PBEsol+DMFT predicts that the orthorhombic Co₆Al₅Ge (010) surface in Cmmm (6.0 Å thick layer) has a linear specific heat coefficient γ of 34.04 mJ/(mol K²).
PBEsol+DMFT predicts that Nb2AlC MAX phase in P63/mmc (+1.2% uniaxial strain along [11-20]) has a linear specific heat coefficient γ of 4.504 mJ/(mol K²). Experimentally, unstrained Nb2AlC (MAX phase, P63/mmc) has a Sommerfeld coefficient of 6 mJ/(mol K²) (low-temperature heat capacity).